Computed values

hcp platinum was studied in PET-OMat-S (machine-learned potential), where its unit-cell volume equals 31.46 Å³ and its number of atoms in the cell equals 2.
In₃Ga₃Sb₂As₄ [Cm] was studied in PET-OMat-S (machine-learned potential), where its volume of the unit cell equals 691.5 Å³ and its number of atoms in the cell equals 24.
Within DFT (r2SCAN), antiferrodistortive strontium titanate is found to have a unit cell volume (Z = 4) of 238.4 Å³.
Within PET-OMat-S (machine-learned potential), HfPtSi [Pnma] is found to have a unit cell volume (Z = 4) of 194.4 Å³.
Within DFT (r2SCAN), Cu3Au8Zn2 [Cmmm] is found to have a conventional cell volume (Z = 2) of 446.7 Å³.
Within DFT (r2SCAN), ScCrS₃ [R-3] is found to have a unit-cell volume (hexagonal axes) of 572.4 Å³ and a number of atoms in the cell of 30.
Within SevenNet-0 (machine-learned potential), La₂MnCo₃As₄ [P-4m2] is found to have a conventional cell volume of 172.9 Å³, a number of formula units Z of 1 and a volume per atom of 17.29 Å³.
Nb₂W₂C₃ [Imm2] was studied in DFT (PBEsol), where its cell volume (Z = 2) equals 164.0 Å³.